Computed values

* AlBN2 [Pmm2]: r2SCAN+rVV10 unit cell volume (Z = 2) 85.90 Å³, volume per atom 10.74 Å³
* LaZn [Pnma]: r2SCAN unit cell volume (Z = 4) 210.6 Å³
* LiSc3Cu8 intermetallic [R3m]: r2SCAN unit-cell volume (hexagonal axes, Z = 3) 516.6 Å³, volume per atom 14.35 Å³
* Co3InSnS2 [R-3m]: PBE unit cell volume (hexagonal axes, 21 atoms) 332.8 Å³, volume per atom 15.85 Å³
* copper bismuth oxide (Cu4Bi2O) [P1]: r2SCAN+rVV10 unit cell volume (Z = 11) 1347 Å³, volume per atom 17.49 Å³
* anti-K2NiF4-type Ca4P2O: PBE volume of the unit cell (Z = 2) 307.4 Å³
* Ga4PAs2Sb [Cm]: PBE conventional cell volume 399.7 Å³, number of formula units Z 2
* TaSbO5 [Pm]: MACE-MPA-0+D3(BJ) (machine-learned potential) (remark: doubtful) unit cell volume 98.45 Å³, number of atoms in the cell 7
* SrCa3O4 [P-43m]: r2SCAN volume of the unit cell 149.2 Å³, number of atoms in the cell 8
* PtSnTiS4Se2 [Cm]: PET-OMat-S+D3(BJ) (machine-learned potential) (remark: doubtful: it relaxed to a cell whose proportions differ from the given one's by over 8%) cell volume 362.3 Å³, number of formula units Z 2
* wolframite-type TaScO4: MACE-MPA-0 (machine-learned potential) cell volume V (Z = 2) 143.7 Å³
* MgGaAl intermetallic [Imma]: AM05 volume of the unit cell 221.0 Å³, number of atoms in the cell 12
* magnesium lead platinum oxide (MgPbPt6O8) [Pm-3]: LDA conventional cell volume 187.3 Å³, number of formula units Z 1, volume per atom 11.71 Å³
* potassium copper phosphide (K2CuP) [Cmcm]: PBE cell volume V 429.9 Å³, number of formula units Z 4
* CdBeSSe [P3m1]: PBEsol+D3(BJ) volume of the conventional unit cell 79.25 Å³, number of formula units Z 1
* calcium iron oxide (Ca3FeO4) [Pm-3m]: r2SCAN cell volume (Z = 1) 101.8 Å³
* AgInGa4Te4Se4 [P-42m]: HSE06 cell volume 407.8 Å³, number of atoms in the cell 14
* chromium germanide (CrGe2) [P6222]: r2SCAN conventional cell volume 122.4 Å³, number of formula units Z 3
* Hf2WRuN4 [Pmmm]: PBE unit cell volume (Z = 1) 87.44 Å³
* YbSiBr6 [P-1]: r2SCAN+rVV10 volume of the conventional unit cell (Z = 8) 2267 Å³, volume per atom 35.42 Å³
* CaMg2Cu2 [P4/mmm]: r2SCAN unit cell volume 102.4 Å³, number of atoms in the cell 5
* In2PAs [P-4m2]: PBEsol unit cell volume 106.9 Å³, number of formula units Z 1
* bct Sn [I4/mmm]: PBEsol+SOC unit-cell volume (2 atoms) 52.81 Å³
* cubic antiperovskite Na3OBr: r2SCAN unit-cell volume (5 atoms) 93.30 Å³
* Ga2AsBi [I-42d]: HSE06 unit cell volume 433.6 Å³, number of atoms in the cell 16
* LaFAt2 [R3m]: rVV10 cell volume V (hexagonal axes) 398.9 Å³, number of atoms in the cell 12, volume per atom 33.24 Å³
* ordered K0.5Na0.5LiS [P4mm]: PET-MAD-S 1.6 (machine-learned potential) cell volume (6 atoms) 119.7 Å³, volume per atom 19.96 Å³
* Mn7As4 [P-6m2]: PBEsol unit-cell volume (11 atoms) 145.7 Å³, volume per atom 13.25 Å³
* Sc2GeSe [C2/m]: r2SCAN unit cell volume 167.2 Å³, number of formula units Z 2, volume per atom 20.89 Å³
* K2NiF4-type TiSr2O4: PBE unit cell volume 195.6 Å³, number of formula units Z 2
* wolframite-type ScNbO4 [P2/c]: LDA unit cell volume (12 atoms) 133.0 Å³
* NbV4Rh5 intermetallic [P4/mmm]: MACE-MPA-0 (machine-learned potential) conventional cell volume 141.8 Å³, number of atoms in the cell 10